Calculated properties

DyCl3 (Cmcm), electrons | r2SCAN with spin–orbit coupling | absolute Seebeck coefficient S(T = 900 K) at doping level N = 1e+18 cm⁻³ -659 uV/K | absolute Seebeck coefficient S(T = 900 K) at doping level N = 1e+19 cm⁻³ -461 uV/K | absolute Seebeck coefficient S(T = 900 K) at doping level N = 1e+20 cm⁻³ -267 uV/K | absolute Seebeck coefficient S(T = 900 K) at doping level N = 1e+21 cm⁻³ -106 uV/K
Sr2LaBiO6 (R-3), negative charge carriers (e⁻) | HSE06 with spin–orbit coupling | absolute Seebeck coefficient S(T = 900 K) at doping level N = 1e+18 cm⁻³ -688 uV/K | absolute Seebeck coefficient S(T = 900 K) at doping level N = 1e+19 cm⁻³ -490 uV/K | absolute Seebeck coefficient S(T = 900 K) at doping level N = 1e+20 cm⁻³ -295 uV/K | absolute Seebeck coefficient S(T = 900 K) at doping level N = 1e+21 cm⁻³ -124 uV/K
Ba2Pb (Pnma), negative charge carriers (e⁻) | HSE06 with spin–orbit coupling | absolute Seebeck coefficient S(T = 900 K) at doping level N = 1e+18 cm⁻³ -145 uV/K | absolute Seebeck coefficient S(T = 900 K) at doping level N = 1e+19 cm⁻³ -188 uV/K | absolute Seebeck coefficient S(T = 900 K) at doping level N = 1e+20 cm⁻³ -179 uV/K | absolute Seebeck coefficient S(T = 900 K) at doping level N = 1e+21 cm⁻³ -83 uV/K
YSbS3 (P21/m), valence-band holes | r2SCAN with spin–orbit coupling (remark: The undoped crystal's own electrons and holes change the coefficient by 10 μV/K or more up to 10¹⁸ per cm³ at 900 K, and the second set's often at heavier doping and lower temperature too. Those values hang on the gap, and on giving electrons and holes the same relaxation time. r2SCAN usually makes a gap too narrow. HSE06 gives these bands a gap of 1.36 eV) | absolute Seebeck coefficient S(T = 900 K) at doping level N = 1e+18 cm⁻³ 476 uV/K | absolute Seebeck coefficient S(T = 900 K) at doping level N = 1e+19 cm⁻³ 465 uV/K | absolute Seebeck coefficient S(T = 900 K) at doping level N = 1e+20 cm⁻³ 275 uV/K | absolute Seebeck coefficient S(T = 900 K) at doping level N = 1e+21 cm⁻³ 104 uV/K
SrMg2WN4 (Pmn21), negative charge carriers (e⁻) | r2SCAN with spin–orbit coupling | absolute Seebeck coefficient S(T = 900 K) at doping level N = 1e+18 cm⁻³ -633 uV/K | absolute Seebeck coefficient S(T = 900 K) at doping level N = 1e+19 cm⁻³ -435 uV/K | absolute Seebeck coefficient S(T = 900 K) at doping level N = 1e+20 cm⁻³ -242 uV/K | absolute Seebeck coefficient S(T = 900 K) at doping level N = 1e+21 cm⁻³ -94 uV/K
BaSn2IF5 (Pmma), negative charge carriers (e⁻) | r2SCAN with spin–orbit coupling | absolute Seebeck coefficient S(T = 900 K) at doping level N = 1e+18 cm⁻³ -641 uV/K | absolute Seebeck coefficient S(T = 900 K) at doping level N = 1e+19 cm⁻³ -445 uV/K | absolute Seebeck coefficient S(T = 900 K) at doping level N = 1e+20 cm⁻³ -266 uV/K | absolute Seebeck coefficient S(T = 900 K) at doping level N = 1e+21 cm⁻³ -136 uV/K
Ga4TiO8 (C2/m), negative charge carriers (e⁻) | r2SCAN with spin–orbit coupling | absolute Seebeck coefficient S(T = 900 K) at doping level N = 1e+18 cm⁻³ -741 uV/K | absolute Seebeck coefficient S(T = 900 K) at doping level N = 1e+19 cm⁻³ -542 uV/K | absolute Seebeck coefficient S(T = 900 K) at doping level N = 1e+20 cm⁻³ -344 uV/K | absolute Seebeck coefficient S(T = 900 K) at doping level N = 1e+21 cm⁻³ -142 uV/K
Cu2GaAlTe4 (I-42m), negative charge carriers (e⁻) | r2SCAN with spin–orbit coupling (remark: The undoped crystal's own electrons and holes change the coefficient by 10 μV/K or more up to 10¹⁸ per cm³ at 600 K and up to 10¹⁹ at 900 K, and the second set's often at heavier doping and lower temperature too. Those values hang on the gap, and on giving electrons and holes the same relaxation time. r2SCAN usually makes a gap too narrow. HSE06 gives these bands a gap of 0.88 eV) | absolute Seebeck coefficient S(T = 900 K) at doping level N = 1e+18 cm⁻³ -144 uV/K | absolute Seebeck coefficient S(T = 900 K) at doping level N = 1e+19 cm⁻³ -266 uV/K | absolute Seebeck coefficient S(T = 900 K) at doping level N = 1e+20 cm⁻³ -162 uV/K | absolute Seebeck coefficient S(T = 900 K) at doping level N = 1e+21 cm⁻³ -75 uV/K